DFT results

Q: What does r²SCAN+rVV10 give for K2MnP2S6 (P21/c)?
A: The magnetic moment per atom is 0.00 μ_B/atom.

Task: estimate the HSE06 result for β-N4Si3.
Answer: magnetic moment per atom 0.00 μ_B/atom